Simulation summary

With MACE-MPA-0 (machine-learned potential), we obtain for MgSO (R3m) a unit cell volume (hexagonal axes) of 129.6 Å³ and a number of atoms in the cell of 9.
Calculations on CsCl-type RuSi with DFT-PBE yield a unit cell volume of 25.40 Å³ and a number of atoms in the cell of 2.
Calculations on Ga₂PN (Amm2, #38) with rev-vdW-DF2 yield a unit cell volume (Z = 2) of 136.2 Å³.
Calculations on orthorhombic Sc₂W₃O₁₂ with DFT-r2SCAN yield a unit cell volume (68 atoms) of 1250 Å³ and a volume per atom of 18.38 Å³.
With r2SCAN+rVV10, we obtain for Cu₂ZnSnS₄ (I-4, #82) a unit cell volume (Z = 2) of 313.3 Å³ and a volume per atom of 19.58 Å³.
With DFT-r2SCAN, we obtain for Sr₂PbAl₃Ge₃H₃ (R3, #146) a unit cell volume (hexagonal axes) of 704.6 Å³, a number of atoms in the cell of 36 and a volume per atom of 19.57 Å³.
With DFT-r2SCAN, we obtain for Mn₁₁Fe₂Co₂₅ (P-1, #2) a unit cell volume of 443.1 Å³, a number of atoms in the cell of 38 and a volume per atom of 11.66 Å³.
Calculations on BeMg2ZnS4 (P-42m) with DFT-r2SCAN yield a unit cell volume of 157.1 Å³, a number of formula units Z of 1 and a volume per atom of 19.64 Å³.